With r2SCAN+rVV10, we obtain for P4/mmm TaRu(101) on F-43m ZnTe(100) a minimum interfacial distance of 2.62 Å and an interface dipole (ID) of -0.985 eV.
Calculations on a TaP(001) [I4_1md]/HfZrO4(001) [P2_1] [ferroelectric hafnia (100)] junction with r2SCAN+rVV10 yield a minimum interfacial distance of 1.98 Å.
Calculations on a PtSn2(111) [Fm-3m]/NbP(001) [I4_1md] junction with r2SCAN+rVV10 yield a minimum interfacial distance of 2.74 Å.
With r2SCAN+rVV10, we obtain for a ZrAl3(001) [I4/mmm]/InSb(100) [F-43m] junction a minimum interfacial distance of 2.83 Å and an interface dipole (ID) of -0.92 eV.
Calculations on a Zr5Al3C(0001) [P6_3/mcm]/Hf(0001) [P6_3/mmc] junction with r2SCAN+rVV10 yield a minimum interfacial distance of 2.22 Å.
With r2SCAN+rVV10, we obtain for a Mg3BN3(10-12) [P6_3/mmc]/Ca2ZnN2(001) [I4/mmm] junction a minimum interfacial distance of 2.04 Å.
With r2SCAN+rVV10, we obtain for an YNi2(111) [Fd-3m]/SrGeTeO6(0001) [P312] junction a minimum interfacial distance of 1.96 Å and an interface dipole (ID) of 2.97 eV.
Calculations on an AlInAs2(001) [P-4m2] [zincblende (100)]/InP(100) [F-43m] junction, coincidence cell 2 with r2SCAN+rVV10 yield a minimum distance across the interface of 2.41 Å.
With r2SCAN+rVV10, we obtain for a CoGe(001) [C2/m]/Sr3Ti2O7(001) [I4/mmm] junction a minimum interfacial distance of 1.84 Å and an interface dipole (ID) of 2.52 eV.
With r2SCAN+rVV10, we obtain for a TiRu(111) [Pm-3m]/LaSeF(0001) [P6_3/mmc] junction a minimum interfacial distance of 2.59 Å and an interface dipole (ID) of -0.55 eV.
With r2SCAN+rVV10, we obtain for a LaZn(110) [Pm-3m]/Cs2HgO2(001) [I4/mmm] junction a minimum interfacial distance of 2.16 Å and an interface dipole (ID) of 2.33 eV.
Calculations on Pm-3m LaSn3(110) on Ia-3 La2O3(110) with r2SCAN+rVV10 yield a minimum interfacial distance of 2.23 Å and an interface dipole (ID) of 1.84 eV.
Calculations on P6/mmm TiB2(10-11) on Pnma Sb2Se3(100) with r2SCAN+rVV10 yield a minimum interfacial distance of 2.01 Å and an interface dipole (ID) of 0.00 eV.
Calculations on Pnma HfSi(001) on P-3m1 CaCd2As2(0001) with r2SCAN+rVV10 yield a minimum interfacial distance of 2.57 Å and an interface dipole (ID) of -0.02 eV.
With r2SCAN+rVV10, we obtain for a C(0001) [P6_3/mmc]/InPO4(112) [Cmcm] junction a minimum interfacial distance of 2.90 Å and an interface dipole (ID) of -0.70 eV.
With r2SCAN+rVV10, we obtain for C2/m TaAs2(100) on Fm-3m SrF2(111) a minimum interfacial distance of 2.05 Å and an interface dipole (ID) of 1.71 eV.
Calculations on a Ta2Se3(10-1) [P2_1/m]/HfO2(001) [P4_2/nmc] junction, coincidence cell 2 with r2SCAN+rVV10 yield a minimum interfacial distance of 2.95 Å and an interface dipole (ID) of -0.0773 eV.
Calculations on a Cr2AlC(0001) [P6_3/mmc]/CsAu(110) [Pm-3m] junction with r2SCAN+rVV10 yield a minimum interfacial distance of 2.66 Å and an interface dipole (ID) of 2.50 eV.
With r2SCAN+rVV10, we obtain for an Al(111) [Fm-3m]/HfZrO4(10-2) [P2_1] [ferroelectric hafnia (210)] junction a minimum interfacial distance of 1.84 Å and an interface dipole (ID) of 0.865 eV.
With r2SCAN+rVV10, we obtain for Pnma NiSi(011) on Pbca ZnSb(001) a minimum interfacial distance of 2.41 Å and an interface dipole (ID) of 0.39 eV.
With r2SCAN+rVV10, we obtain for a CuAlTe2(001) [I-42d]/Si(100) [Fd-3m] junction a minimum interfacial distance of 2.19 Å.
With r2SCAN+rVV10, we obtain for a Ti3AlC2(0001) [P6_3/mmc]/NdOCl(001) [P4/nmm] junction a minimum interfacial distance of 2.46 Å and an interface dipole (ID) of 1.37 eV.
With r2SCAN+rVV10, we obtain for a BaAg5(11-21) [P6/mmm]/SrO(100) [Fm-3m] junction a minimum interfacial distance of 2.45 Å and an interface dipole (ID) of 1.29 eV.
With r2SCAN+rVV10, we obtain for a PrH2(111) [Fm-3m]/ScAl3N4(010) [Cm] [wurtzite (11-20)] junction a minimum interfacial distance of 1.70 Å and an interface dipole (ID) of 0.07 eV.